[r2SCAN meta-GGA] monoclinic Al2InP2Sb [Cm]: ΔHf = -0.46 eV/atom
[r2SCAN meta-GGA] ullmannite-type IrSbSe: ΔHf = -0.55 eV/atom